Crystal	Space group	Functional	Density [g/cm³]	Energy above competing phases [meV/atom]	Cohesive energy [eV/atom]	States at Fermi level [per eV per atom]
Ti4N5	I4/m	GGA-PBE	4.70	45	6.76	0.23